Within r2SCAN+rVV10, Pbcn W2C(101) on P63/mmc YSF(0001) is found to have a shortest interatomic distance across the interface of 2.02 angstrom and an interface dipole (ID) of -0.33 eV.
Within r2SCAN+rVV10, Fm-3m LaTe(100) on I-42m Cu2ZnGeS4(001) is found to have a shortest interatomic distance across the interface of 2.59 angstrom and an interface dipole (ID) of -1.75 eV.
Within r2SCAN+rVV10, a cubic LaPb₃ (110)/rhombohedral GeTe (112̄0) stack is found to have a shortest interatomic distance across the interface of 2.79 angstrom and an interface dipole (ID) of -1.17 eV.
a bcc Mo (110)/zinc-blende BeTe (110) stack was studied in r2SCAN+rVV10, where its shortest interatomic distance across the interface equals 2.39 angstrom and its interface dipole (ID) equals 0.242 eV.